crystal & space group & theory & sizes of the largest moments within atomic spheres (Cr) [μB] & sizes of the largest moments within atomic spheres (Mo) [μB] \\
\hline
monoclinic Rb$_2$Cr$_3$MoF$_{12}$ & C2/m & DFT-HSE06 & 3.12 & 1.69 \\